r²SCAN run on NaSnP [P63mc] finished: cell volume V (6 atoms) = 153.5 Å³
PBEsol run on Al3W2V [P4/mmm] finished: volume of the unit cell (Z = 1) = 88.31 Å³
OFR2 run on Sc4CPb2 [I4/mmm] finished: unit-cell volume = 296.5 Å³, number of atoms in the cell = 14, volume per atom = 21.18 Å³
HSE06 run on YSc2N3 [P-3m1] finished: unit cell volume (Z = 1) = 74.16 Å³